First-principles data

When K5SnAs3 (P21/c) is calculated with r2SCAN with spin–orbit coupling, the valence-band spin splitting is 0.00 meV, the valence-band spin-splitting constant is 0.00 eV Å, the CB spin splitting is 0.00 meV and the linear spin-splitting coefficient of the conduction band is 0.00 eV Å.

We ran r2SCAN+D3(BJ)-ATM on a (100)-oriented surface of barium calcium cadmium antimonide BaCaCdSb2 (Cmc21, #36) (film thickness 7.1 Å) and found that its VBM depth below vacuum is 3.8 eV.

When the Ta-Ir-Ga compound Ta4Ir5Ga (C2/m, #12) is calculated with DFT-LDA, the cell volume per atom is 15 Å^3/atom.

We ran r2SCAN with spin–orbit coupling on conduction electrons in yttrium iridium germanide YIrGe2 (Immm, #71) (remark: The undoped crystal's own electrons and holes change the coefficient by 10 μV/K or more up to 10²⁰ per cm³ at 300 K, up to 10²¹ at 600 K and up to 10²¹ at 900 K, and the second set's often at heavier doping and lower temperature too. Those values hang on the overlap, and on giving electrons and holes the same relaxation time. HSE06 gives these bands no gap) and found that its Seebeck coefficient (1e+18 cm⁻³ doping, 300 K) is -5 μV K⁻¹, its Seebeck coefficient (1e+19 cm⁻³ doping, 300 K) is -5 μV K⁻¹, its Seebeck coefficient (1e+20 cm⁻³ doping, 300 K) is -5 μV K⁻¹ and its Seebeck coefficient (1e+21 cm⁻³ doping, 300 K) is -3 μV K⁻¹.